We ran DFT (LDA) on copper indium sulfide in P3m1, No. 156 and found that its cell volume is 73.32 Å³ and its number of atoms in the cell is 4. We ran DFT-PBEsol on SrLa4Ti4O15 in P321 and found that its cell volume is 287.5 Å³ and its number of formula units Z is 1. We ran PET-OMAD-S (machine-learned potential) on Hf<sub>2</sub>TiMoN<sub>4</sub> in P4mm, No. 99 and found that its cell volume is 84.97 Å³, its number of atoms in the cell is 8 and its volume per atom is 10.62 Å³. When orthorhombic barium iodide is calculated with PBE+D3, the cell volume (Z = 4) is 494.3 Å³ and the volume per atom is 41.19 Å³.